Calculated properties

Q: What does DFT (r2SCAN) give for Zr3Pd2Zn in P4/mmm?
A: The average net Bader charge per Zr atom is 1.35 e, the average net Bader charge per Pd atom is -1.52 e and the average net Bader charge per Zn atom is -1.02 e.

Q: What does DFT (r2SCAN) give for Ba₃Cu₂Ag₄ in No. 12?
A: The V_zz(Cu) is 4.51 ×10²¹ V/m², the Cu-site field-gradient asymmetry parameter is 0.06, the absolute value of eQV_zz/h at the copper nucleus is 24.0 MHz and the Cu NQR frequency ν_NQR (highest line) is 12.0 MHz.

Task: estimate the DFT (r2SCAN) result for IrPtZn₆ in No. 25.
Answer: ΔE_f -0.34 eV per atom

Q: What does r2SCAN shifted to the HSE06 gap give for LaRh(BO₃)₂ in No. 148?
A: The photon energy at which the direct absorption coefficient reaches 1 μm⁻¹ is 4.04 eV, the calculated E_onset − E_g is 0.24 eV, the photon energy at which the direct absorption coefficient reaches 10 μm⁻¹ is 4.31 eV, the optical absorption coefficient for vertical transitions at a wavelength of 589 nm is 0.00 per μm and the theoretical maximum power conversion efficiency of a 0.5 μm thick solar cell from direct absorption is 0.0 %.

Task: estimate the HSE06 + SOC result for Ge/Zn0.1875Cd0.8125S on Ge(110).
Answer: VBO (first layer relative to the second layer) 1.89 eV, calculated band gap E_g of the first layer 0.716 eV and calculated band gap E_g of the second layer 2.23 eV

Q: What does DFT (r2SCAN) give for YbCr₄Al₈ in No. 139?
A: The net magnetization is 0.00 μB per atom.

Task: estimate the SCAN result for TiCuGaAl in No. 47.
Answer: density of states within about 0.2 eV of the Fermi energy 0.418 states/eV per atom and ⟨v_F⟩ 4.960 10⁵ m/s

Task: estimate the DFT (r2SCAN) result for La₃MgSn₁₂ in No. 123.
Answer: absorption cross section per unit volume of a small sphere in water from 400 to 700 nm 12 μm²/μm³ and absorption cross section per unit volume of a small sphere in water from 700 to 1350 nm 2.1 μm²/μm³

Q: What does DFT (r2SCAN) give for CuCrRuO₆ in No. 163?
A: The modulus of hydrostatic compression is 132 GPa.

Task: estimate the r2SCAN+U result for Ba2Co(BO3)2 in C2/m (at 600 K).
Answer: lattice contribution to the thermal conductivity 1.4 W/m·K, k_L (no isotope scattering) 1.4 W/m·K, lattice contribution to the thermal conductivity with 100 nm grains 1.3 W/m·K, lattice thermal diffusivity (D_lat) 0.47 mm²/s, volumetric specific heat at constant volume 2.89 MJ/(m³ K) and anharmonic phonon linewidth as a percentage of phonon frequency (weighted by heat capacity) 7.1

Q: What does OFR2 give for a neutral phosphorus vacancy (site 3 of 4) in HfZr₃P₄ in No. 156 (32 atoms/cell)?
A: The density of states within about 0.4 eV of the Fermi energy is 0.421 states/eV per atom.

Q: What does HSE12s give for a bismuth atom occupying an antimony lattice site in TiV₅Sb₂ in No. 115 (1 of 8 replaced)?
A: The density of states within about 0.4 eV of the Fermi energy is 0.597 states/eV per atom.

Task: estimate the r2SCAN+rVV10 result for HgZnTe₂ in No. 122.
Answer: basal-plane hole effective mass 0.49 mₑ and effective mass of holes in the c direction 0.49 mₑ

Task: estimate the DFT (r2SCAN) result for HfZrF₈ in No. 5.
Answer: ΔE_f -4.05 eV per atom

Q: What does r2SCAN + SOC give for Hf₂ZrN₄ in No. 63 (remark: The undoped crystal's own electrons and holes change the coefficient by 10 μV/K or more up to 10¹⁸ per cm³ at 300 K, up to 10¹⁹ at 600 K and up to 10²⁰ at 900 K, and the second set's often at heavier doping and lower temperature too. Those values, of which some even have their sign reversed, hang on the gap, and on giving electrons and holes the same relaxation time. r2SCAN usually makes a gap too narrow. HSE06 gives these bands a gap of 0.72 eV)?
A: The ratio of a-axis electrical conductivity to relaxation time at 300 K without doping is 0.018 ×10¹⁸ per Ω m s, the ratio of a-axis electrical conductivity to relaxation time at 600 K without doping is 0.56 ×10¹⁸ per Ω m s, the ratio of a-axis electrical conductivity to relaxation time at 900 K without doping is 2.2 ×10¹⁸ per Ω m s, the σ_bb/τ at zero doping and T = 300 K is 0.014 ×10¹⁸ per Ω m s, the σ_bb/τ at zero doping and T = 600 K is 0.37 ×10¹⁸ per Ω m s and the σ_bb/τ at zero doping and T = 900 K is 1.4 ×10¹⁸ per Ω m s.

Task: estimate the DFT (r2SCAN) result for the (111) surface of ScGe in Cmcm.
Answer: surface formation energy 1.07 J m-2

Q: What does r2SCAN+U+rVV10 give for FeInO₂Cl₂ in No. 25?
A: The interlayer spacing in the crystal is 8.00 angstrom and the shortest interatomic distance between layers is 3.65 angstrom.

Q: What does DFT (r2SCAN) give for Ti₂CrCoIr₂Ga₂ in No. 115?
A: The spontaneous magnetization is 0.10 T and the spin polarisation P(E_F) is -93 %.

Q: What does DFT (r2SCAN) give for SrAg₂GaGe in No. 107?
A: The ΔE_f is -0.36 eV per atom.

Task: estimate the DFT (r2SCAN) result for Ho₂Mo₃Si₄ in No. 14.
Answer: mean atomic volume 16.6 Å³/atom

Task: estimate the DFT (r2SCAN) result for SrPd₂SnBi in No. 129.
Answer: colour parameter L* 80, CIE 1976 a* coordinate 1, CIELAB b* 29 and chroma C* 29

Task: estimate the hybrid DFT (HSE06) result for barium hexafluoroiridate(IV) in No. 148.
Answer: calculated direct band gap 2.19 eV

Task: estimate the DFT (r2SCAN) result for Mn₅Sb in No. 65.
Answer: N(E_F) 0.65 per eV per atom

Task: estimate the mBEEF result for K₃RbAl₄As₄O₂ in No. 1 (remark: doubtful).
Answer: direction-averaged hole mass m_h (harmonic mean) 0.501 mₑ